Computed values

Crystal	Space group	Method	Result
Ba3Ir4Sn16	I4/mmm, tetragonal	r2SCAN meta-GGA	cell volume V 1259 Å³; number of formula units Z 2
V2Mn4AlAs	P4/mmm, tetragonal	r2SCAN meta-GGA	unit cell volume (Z = 1) 113.0 Å³
Y3ScO6	Ia-3, cubic	r²SCAN0	unit cell volume 1119 Å³; number of atoms in the cell 80
RbMgAsCl6	P312, trigonal	DFT-LDA	volume of the unit cell (Z = 1) 247.6 Å³
wurtzite InP	P63mc, hexagonal	DFT (PBE)	unit cell volume (Z = 2) 105.8 Å³
BaScInSe4	Pnma, orthorhombic	r²SCAN+rVV10	unit cell volume (Z = 4) 733.6 Å³
Na3GaI4	I4/mmm	r2SCAN meta-GGA	unit-cell volume 550.0 Å³; number of atoms in the cell 16
X1-Sm2SiO5	-	r²SCANh	cell volume V (32 atoms) 422.1 Å³; volume per atom 13.19 Å³
MgCuGa	I4mm, tetragonal	SCAN+rVV10	volume of the conventional unit cell (Z = 2) 91.20 Å³; volume per atom 15.20 Å³
BaSrTiPbO6	Pmm2, orthorhombic	r2SCAN meta-GGA	volume of the unit cell 140.9 Å³; number of atoms in the cell 10
AuAg4Sn	C2/m, monoclinic	HSEsol	volume of the conventional unit cell (12 atoms) 212.7 Å³
Lu3Co11B4	P6/mmm	DFT (PBE)	unit-cell volume 207.7 Å³; number of atoms in the cell 18